the RPA on the bulk modulus (on r2SCAN's orbitals) gives cubic spinel zinc indate a bulk modulus K calculated within the RPA of 158 GPa.
the RPA on the bulk modulus (on r2SCAN's orbitals) gives Ra3CaN2F2 in Cm a bulk modulus K calculated within the RPA of 49.8 GPa.